PBEsol predicts that BeZnS2 (space group P3m1, #156) (uniaxially strained by -1% along [0001]) has an elastic constant C13 of 49.25 GPa, an elastic constant C33 of 196.2 GPa, an elastic constant C44 of 38.03 GPa, an energy relative to the unstrained cell of 0.990 meV/atom, a uniaxial stress, positive in tension of -1.713 GPa and a Poisson's ratio (Hill average) of 0.285.